First-principles data

| compound | space group | theory | result |
|---|---|---|---|
| orthorhombic CsAgCl2 | Cmce | r2SCAN | volume of the unit cell (32 atoms) 1077 Å³ |
| RbIr4Al3Sb | P4/nmm | r²SCAN+rVV10 | unit-cell volume (Z = 2) 326.9 Å³; volume per atom 18.16 Å³ |
| rhombohedral SrAl2SnO6 | R32 | MACE-MPA-0+D3(BJ) (machine-learned potential) | cell volume V (hexagonal axes, 30 atoms) 317.9 Å³; volume per atom 10.60 Å³ |
| tetragonal SrSnF6 | P42/m | rev-vdW-DF2 | unit cell volume (16 atoms) 237.3 Å³; volume per atom 14.83 Å³ |
| GaAlPAs | R3m | PBEsol | unit cell volume (hexagonal axes) 257.9 Å³; number of formula units Z 3 |
| tetragonal MoW3Se12 | P4 | PBE+D3(BJ) | unit cell volume 443.7 Å³; number of formula units Z 1 |
| orthorhombic Ca4InSb | Pmn21 | r2SCAN | volume of the unit cell (Z = 2) 389.8 Å³; volume per atom 32.48 Å³ |
| triclinic C12H16O2 | P-1 | r²SCAN+rVV10 | unit-cell volume (60 atoms) 471.6 Å³ |
| monoclinic Cs3ScPo3 | C2/m | r²SCAN+rVV10 | cell volume 1439 Å³; number of formula units Z 4 |
| cubic MgTiPtPd | F-43m | HSE12s | unit cell volume 247.4 Å³; number of formula units Z 4; volume per atom 15.47 Å³ |
| trigonal In2GaN3 | P-3m1 | LDA | volume of the conventional unit cell 68.23 Å³; number of formula units Z 1; volume per atom 11.37 Å³ |
| monoclinic Nb2CrMn3Ni6 | C2/m | PET-OMat-S (machine-learned potential) | unit cell volume (Z = 2) 297.0 Å³; volume per atom 12.37 Å³ |
| marcasite-type RuP2 | Pnnm | r²SCAN+D4 | unit cell volume 86.70 Å³; number of atoms in the cell 6 |
| monoclinic lithium metaborate | P21/c | PW91 | volume of the unit cell 155.4 Å³; number of atoms in the cell 16 |
| beta-digallium triselenide | - | PET-OMat-S (machine-learned potential) | unit cell volume 524.4 Å³; number of atoms in the cell 20; volume per atom 26.22 Å³ |
| tetragonal Ag4Au2TaNbS8 | P-4m2 | r2SCAN | cell volume 436.1 Å³; number of atoms in the cell 16 |